Computed values

HSE06 hybrid DFT run on monoclinic HfO2 (P21/c), Sc on Hf's site finished: magnetic moment (q = 0) = 1 μ_B, magnetic moment (q = -1) = 0 μ_B
HSE06 hybrid DFT run on bixbyite In2O3 (Ia-3), Ti on In's site next to interstitial H finished: magnetic moment (q = +2) = 0 μ_B
HSE06 hybrid DFT run on alpha-alumina, Zn_Al-C_Al (remark: another spin is within 0.1 eV) finished: magnetic moment (q = +3) = 1 μ_B
HSE06 hybrid DFT run on hexagonal La2O3 (P-3m1), interstitial H next to interstitial O (remark: the host may rearrange around H_i–O_i(-3); H_i–O_i(-3) may not be converged) finished: magnetic moment (q = -3) = 0 μ_B